Simulation summary

| formula | space group | theory | result |
|---|---|---|---|
| Ni<sub>3</sub>Ta<sub>2</sub> | P4/nmm, No. 129 | r²SCAN | conventional cell volume 134.4 Å³; number of atoms in the cell 10 |
| C<sub>7</sub>H<sub>4</sub>S<sub>3</sub> | C2/c, No. 15 | r2SCAN+rVV10 | conventional cell volume (Z = 8) 1435 Å³ |